First-principles data

Compound & Symmetry & Method & Result \\
\hline
CsTeSe$_3$ & No. 14 & HSE06 & unit cell volume (20 atoms) 723.1 Å³ \\
BaMgSe$_2$ & No. 194 & HSE12+SOC & unit cell volume (Z = 2) 218.6 Å³; volume per atom 27.32 Å³ \\
hcp Li & P63/mmc & HSE06 & unit cell volume 41.38 Å³; number of atoms in the cell 2; volume per atom 20.69 Å³ \\
YZn$_5$ & No. 194 & r2SCAN & unit cell volume 599.8 Å³; number of formula units Z 6; volume per atom 16.66 Å³ \\
Hf$_4$FeCu & No. 123 & r2SCAN & unit cell volume (6 atoms) 108.8 Å³; volume per atom 18.13 Å³ \\
CaIr$_2$SiAs & No. 129 & r2SCAN & unit cell volume 173.5 Å³; number of formula units Z 2; volume per atom 17.35 Å³ \\
sodium auride & No. 227 & PBE & unit cell volume 328.7 Å³; number of atoms in the cell 16 \\
NiAu & No. 129 & r²SCAN+rVV10 & unit cell volume (4 atoms) 55.49 Å³; volume per atom 13.87 Å³ \\
Pt$_2$CuGa & No. 69 & PBEsol & unit cell volume 220.1 Å³; number of atoms in the cell 16; volume per atom 13.76 Å³ \\
Ti$_2$RuOs$_3$Ge$_2$ & No. 129 & r2SCAN & unit cell volume (16 atoms) 224.0 Å³; volume per atom 14.00 Å³ \\
LuIr2 & Fd-3m & HSEsol & unit cell volume (24 atoms) 405.8 Å³ \\
Cs$_3$Au$_3$As$_2$ & No. 166 & r²SCAN+rVV10 & unit cell volume (hexagonal axes, Z = 3) 775.4 Å³ \\
Sn$_3$Hg$_2$PbS$_6$ & No. 162 & PBEsol & unit cell volume (Z = 1) 278.7 Å³; volume per atom 23.23 Å³ \\
Hf3Si4C7 & R3m & PBEsol & unit cell volume (hexagonal axes, Z = 3) 526.8 Å³ \\
Na$_2$ScAsS$_4$ & No. 10 & MACE-MPA-0 (machine-learned potential) & unit cell volume (Z = 1) 164.7 Å³ \\
HfZrCoNi & No. 38 & HSE06 & unit cell volume (Z = 2) 127.5 Å³; volume per atom 15.94 Å³ \\
ZrNi$_2$Si$_2$ & No. 139 & GAM & unit cell volume 130.7 Å³; number of formula units Z 2 \\
T′-lanthanum copper oxide & - & LDA & unit cell volume 193.9 Å³; number of atoms in the cell 14 \\
TaNbMoMn & No. 44 & r²SCAN+rVV10 & unit cell volume (Z = 2) 122.7 Å³ \\
ordered Mg$_{0.2}$Cd$_{0.4}$Zn$_{0.4}$Te & No. 44 & r2SCAN & unit cell volume 643.8 Å³; number of atoms in the cell 20 \\
Ca$_2$Co$_2$AlC & No. 71 & r2SCAN & unit cell volume 216.4 Å³; number of atoms in the cell 12; volume per atom 18.03 Å³ \\
rocksalt sodium hydride & - & HSE06 & unit cell volume 110.9 Å³; number of formula units Z 4 \\
CdSiAs2 & Cm & PET-OMat-S (machine-learned potential) & unit cell volume 206.1 Å³; number of formula units Z 2 \\
rutile vanadium(IV) oxide & - & HSE06 & unit cell volume 58.32 Å³; number of atoms in the cell 6 \\
chalcopyrite zinc germanium diphosphide & No. 122 & PBEsol & unit cell volume 315.1 Å³; number of atoms in the cell 16 \\
cubic gallium(III) antimonide & - & r²SCAN+rVV10 & unit cell volume 227.4 Å³; number of atoms in the cell 8; volume per atom 28.43 Å³ \\
NbMoPd$_2$Si$_2$ & No. 31 & PBE & unit cell volume (12 atoms) 179.5 Å³ \\
ScIr$_3$B$_2$ & No. 191 & r2SCAN & unit cell volume 77.10 Å³; number of atoms in the cell 6 \\
Nb$_3$MoCo$_{12}$ & No. 123 & PET-OMat-S (machine-learned potential) & unit cell volume (16 atoms) 191.2 Å³ \\
zinc-blende InP & F-43m & PBE & unit cell volume (8 atoms) 211.6 Å³ \\
Li4AgCl5 & I4/mmm & PET-MAD-S 1.6 (machine-learned potential) & unit cell volume (20 atoms) 365.5 Å³ \\
CrTi5MoN7 & R3m & r2SCAN & unit cell volume (hexagonal axes) 398.2 Å³; number of atoms in the cell 42 \\